| formula | symmetry | functional | result |
|---|---|---|---|
| Zn17Al2 | R-3m | r2SCAN | Zn 3d partial density of states at the Fermi level per eV per Zn atom 0.009; Al 3p partial density of states at the Fermi level per eV per Al atom 0.30 |
| CaBiIrO6 | P-31c | r2SCAN | Ca 3d partial density of states at the Fermi level per eV per Ca atom 0.025; Bi 6s partial density of states at the Fermi level per eV per Bi atom 0.10; Bi 6p partial density of states at the Fermi level per eV per Bi atom 0.033; Ir 5d partial density of states at the Fermi level per eV per Ir atom 0.76; O 2p partial density of states at the Fermi level per eV per O atom 0.26 |